Simulation summary

Calculations on Y3RhAu2In3 in P-62m with DFT-r2SCAN yield an ε″ (interband, 0.5 eV) of 27, an ε″ (interband, 0.75 eV) of 36, an ε″ (interband, 1 eV) of 25, an ε″ (interband, 1.25 eV) of 19, an ε″ (interband, 1.5 eV) of 14 and an ε″ (interband, 2 eV) of 22.
With HSE06+D3(BJ), we obtain for CCl3F3Ge in C2/m a theoretical Eg (direct) of 6.285 eV.
With HSEsol, we obtain for BeGa2O4 (beryllium gallium oxide) in I-42d a theoretical Eg of 4.83 eV.
With DFT-r2SCAN, we obtain for Ag2BeSiO4 in Pca21 a convex hull distance ΔE_hull of 26 meV/atom, an E_coh of 5.11 eV/atom and a calculated density of 5.92 g/cc.
With DFT-r2SCAN, we obtain for SrSb2B4O12 in C2/c a formation energy of -2.33 eV/atom.
Calculations on GaMo4Se8 (gallium molybdenum selenide) in Imm2 with DFT-r2SCAN yield a mean atoms-in-molecules (AIM) charge on Ga of 1.05 e, a mean atoms-in-molecules (AIM) charge on Mo of 1.05 e and a mean atoms-in-molecules (AIM) charge on Se of -0.66 e.
Calculations on SrRh6GeSb3 in P-6m2 with DFT-r2SCAN yield a real part of the dielectric function at 633 nm of 4.4 and an imaginary part of the relative permittivity at 633 nm of 20.
Calculations on Hf6PtAl2 intermetallic in P-62m (-3% biaxial strain in the (11-20) plane) with DFT-HSE06 yield an electronic DOS in a window of about ±0.2 eV centered on the Fermi energy of 0.546 states/eV per atom, an energy relative to the unstrained structure of 27.55 meV/atom and a mean in-plane stress σ∥ (positive = tensile) of -7.588 GPa.
Calculations on the (001) surface plane of Ba2Zn2B6O13 in P-1 (O termination above Zn, from the bulk band edges) with DFT-HSE06 yield a surface IP of 7.77 eV.
With DFT-r2SCAN, we obtain for BaPtH6 (barium platinum hydride) in R-3m a formation energy of -0.55 eV/atom.
With r²SCAN with spin–orbit coupling, we obtain for CaTaF7 (calcium tantalum fluoride) in P21/m a spin-orbit-induced spin splitting in the valence band of 0.00 meV, a VB spin-splitting coefficient α of 0.00 eV Å, a spin splitting of the conduction band of 0.00 meV and a conduction-band spin-splitting coefficient α of 0.00 eV Å.
Calculations on the (010) surface plane of Sr3As4 (strontium arsenide) in Fdd2 (SrAs termination above SrAs2) with r²SCAN+rVV10 yield an average surface stress (fxx + fyy)/2 (positive in tension) of 0.7 N/m.